Computed values

At the DFT (r2SCAN) level, orthorhombic YMg₅Pd₂ intermetallic in Immm shows an energy above the convex hull of 48 meV/atom, a cohesive energy per atom of 3.04 eV per atom, a total DOS at the Fermi energy of 0.46 per eV per atom, an unenhanced Sommerfeld coefficient γ of 8.72 mJ/(mol K²) and a theoretical density of 4.17 g/cm³.

At the DFT (r2SCAN) level, ErCo2B2 in I4/mmm shows an energy above the convex hull of 0.0 meV/atom, a total DOS at the Fermi energy of 0.30 per eV per atom, an unenhanced Sommerfeld coefficient γ of 3.50 mJ/(mol K²) and a theoretical density of 8.95 g/cm³.

According to DFT (r2SCAN), orthorhombic BaCu₃Al₂ intermetallic in Cmcm has an energy above the convex hull of 4 meV/atom, a cohesive energy per atom of 3.74 eV per atom, a total DOS at the Fermi energy of 0.46 per eV per atom, an unenhanced Sommerfeld coefficient γ of 6.48 mJ/(mol K²) and a theoretical density of 5.64 g/cm³.

According to DFT (r2SCAN), monoclinic Ag₂TeS in C2 has an energy above the convex hull of 58 meV/atom, a cohesive energy per atom of 2.78 eV per atom, a total DOS at the Fermi energy of 0.34 per eV per atom, an unenhanced Sommerfeld coefficient γ of 3.20 mJ/(mol K²), a theoretical density of 6.68 g/cm³ and a DFT+SOC formation energy of -0.038 eV per atom.

According to DFT (r2SCAN), hexagonal chromium manganese boride (CrMnB₄) in P6/mmm has an energy above the convex hull of 11 meV/atom, a cohesive energy per atom of 5.59 eV per atom, a total DOS at the Fermi energy of 0.27 per eV per atom, an unenhanced Sommerfeld coefficient γ of 3.90 mJ/(mol K²) and a theoretical density of 5.28 g/cm³.

According to r2SCAN+rVV10, triclinic strontium bismuth oxide (SrBi₅O₉) in P1 has an energy above the convex hull of 105 meV/atom, a cohesive energy per atom of 4.17 eV per atom, a total DOS at the Fermi energy of 0.04 per eV per atom, an unenhanced Sommerfeld coefficient γ of 1.5 mJ/(mol K²), a theoretical density of 8.24 g/cm³ and a DFT+SOC formation energy of -1.342 eV per atom.

At the DFT (r2SCAN) level, orthorhombic magnesium palladium arsenide (Mg₃Pd₂As₂) in Pbcm shows an energy above the convex hull of 69 meV/atom, a cohesive energy per atom of 3.36 eV per atom, a total DOS at the Fermi energy of 0.17 per eV per atom, an unenhanced Sommerfeld coefficient γ of 2.80 mJ/(mol K²) and a theoretical density of 5.89 g/cm³.

At the DFT (r2SCAN) level, orthorhombic Sc₆Pd₅Pt intermetallic in Immm shows an energy above the convex hull of 0.0 meV/atom, a cohesive energy per atom of 5.18 eV per atom, a total DOS at the Fermi energy of 0.58 per eV per atom, an unenhanced Sommerfeld coefficient γ of 16.3 mJ/(mol K²), a theoretical density of 7.74 g/cm³ and a DFT+SOC formation energy of -0.980 eV per atom.

At the DFT (r2SCAN) level, hexagonal Zr₆Ru₅Al₇ intermetallic in P6₃/mcm shows an energy above the convex hull of 0.0 meV/atom, a cohesive energy per atom of 5.79 eV per atom, a total DOS at the Fermi energy of 0.62 per eV per atom, an unenhanced Sommerfeld coefficient γ of 26.3 mJ/(mol K²) and a theoretical density of 6.84 g/cm³.

According to DFT (r2SCAN), cubic Tm₄RhIn intermetallic in F-43m has an energy above the convex hull of 0.0 meV/atom, a total DOS at the Fermi energy of 0.39 per eV per atom, an unenhanced Sommerfeld coefficient γ of 5.46 mJ/(mol K²) and a theoretical density of 9.90 g/cm³.

At the r2SCAN+rVV10 level, AgCd3Br8 in C2/m shows an energy above the convex hull of 18 meV/atom, a cohesive energy per atom of 2.43 eV per atom, a total DOS at the Fermi energy of 0.14 per eV per atom, an unenhanced Sommerfeld coefficient γ of 3.8 mJ/(mol K²) and a theoretical density of 5.31 g/cm³.

According to DFT (r2SCAN), PrFe2Ge2 in I4/mmm has an energy above the convex hull of 19 meV/atom, a total DOS at the Fermi energy of 0.46 per eV per atom, an unenhanced Sommerfeld coefficient γ of 5.45 mJ/(mol K²), a theoretical density of 7.41 g/cm³ and a net non-4f magnetic moment of 5.39 μB per formula unit.

At the r2SCAN+rVV10 level, orthorhombic Ba₆RhPt intermetallic in Amm2 shows an energy above the convex hull of 51 meV/atom, a cohesive energy per atom of 3.47 eV per atom, a total DOS at the Fermi energy of 0.76 per eV per atom, an unenhanced Sommerfeld coefficient γ of 14.24 mJ/(mol K²), a theoretical density of 5.44 g/cm³ and a DFT+SOC formation energy of -0.298 eV per atom.

According to DFT (r2SCAN), hexagonal La₅Ge₃S in P6₃/mcm has an energy above the convex hull of 56 meV/atom, a cohesive energy per atom of 5.05 eV per atom, a total DOS at the Fermi energy of 0.52 per eV per atom, an unenhanced Sommerfeld coefficient γ of 11.07 mJ/(mol K²) and a theoretical density of 6.12 g/cm³.

At the DFT (r2SCAN) level, monoclinic zirconium indium nitride (Zr₄InN) in P2/m shows an energy above the convex hull of 89 meV/atom, a cohesive energy per atom of 5.79 eV per atom, a total DOS at the Fermi energy of 0.56 per eV per atom, an unenhanced Sommerfeld coefficient γ of 7.98 mJ/(mol K²) and a theoretical density of 6.98 g/cm³.

At the DFT (r2SCAN) level, Zr3As in P42/n shows an energy above the convex hull of 0.0 meV/atom, a cohesive energy per atom of 5.82 eV per atom, a total DOS at the Fermi energy of 0.68 per eV per atom, an unenhanced Sommerfeld coefficient γ of 6.40 mJ/(mol K²) and a theoretical density of 6.97 g/cm³.

At the r2SCAN+rVV10 level, trigonal Bi₃Te₂Se in P-3m1 shows an energy above the convex hull of 1 meV/atom, a cohesive energy per atom of 2.84 eV per atom, a total DOS at the Fermi energy of 0.04 per eV per atom, an unenhanced Sommerfeld coefficient γ of 0.54 mJ/(mol K²), a theoretical density of 7.98 g/cm³ and a DFT+SOC formation energy of -0.223 eV per atom.

According to DFT (r2SCAN), ψ-In₂Au₃ has an energy above the convex hull of 7 meV/atom, a cohesive energy per atom of 3.23 eV per atom, a total DOS at the Fermi energy of 0.26 per eV per atom, an unenhanced Sommerfeld coefficient γ of 3.05 mJ/(mol K²), a theoretical density of 12.85 g/cm³ and a DFT+SOC formation energy of -0.223 eV per atom.

At the r2SCAN+rVV10 level, rhombohedral cesium neptunium vanadium sulfide (Cs₄Np₃VS₈) in R-3m shows an energy above the convex hull of 45 meV/atom, a cohesive energy per atom of 4.72 eV per atom, a total DOS at the Fermi energy of 0.21 per eV per atom, an unenhanced Sommerfeld coefficient γ of 7.8 mJ/(mol K²), a theoretical density of 5.67 g/cm³ and a DFT+SOC formation energy of -1.731 eV per atom.

According to DFT (r2SCAN), La3Cu2Ag2 in C2/m has an energy above the convex hull of 4 meV/atom, a cohesive energy per atom of 3.85 eV per atom, a total DOS at the Fermi energy of 0.65 per eV per atom, an unenhanced Sommerfeld coefficient γ of 10.71 mJ/(mol K²) and a theoretical density of 7.09 g/cm³.

At the DFT (r2SCAN) level, tetragonal Ba₂AuAl₇ intermetallic in P4mm shows an energy above the convex hull of 0.0 meV/atom, a cohesive energy per atom of 3.66 eV per atom, a total DOS at the Fermi energy of 0.33 per eV per atom, an unenhanced Sommerfeld coefficient γ of 7.7 mJ/(mol K²), a theoretical density of 4.72 g/cm³ and a DFT+SOC formation energy of -0.401 eV per atom.

According to DFT (r2SCAN), tetragonal Zn₅Ga₃ intermetallic in I-4m2 has an energy above the convex hull of 83 meV/atom, a cohesive energy per atom of 1.90 eV per atom, a total DOS at the Fermi energy of 0.27 per eV per atom, an unenhanced Sommerfeld coefficient γ of 5.12 mJ/(mol K²) and a theoretical density of 7.21 g/cm³.

At the DFT (r2SCAN) level, monoclinic Na₃Au₂Sn₄ intermetallic in C2/m shows an energy above the convex hull of 0.0 meV/atom, a cohesive energy per atom of 2.91 eV per atom, a total DOS at the Fermi energy of 0.20 per eV per atom, an unenhanced Sommerfeld coefficient γ of 4.14 mJ/(mol K²), a theoretical density of 6.94 g/cm³ and a DFT+SOC formation energy of -0.340 eV per atom.

According to DFT (r2SCAN), tetragonal Ba₅Sr₄In₄ intermetallic in I4/m has an energy above the convex hull of 21 meV/atom, a cohesive energy per atom of 2.47 eV per atom, a total DOS at the Fermi energy of 1.02 per eV per atom, an unenhanced Sommerfeld coefficient γ of 31.2 mJ/(mol K²) and a theoretical density of 4.39 g/cm³.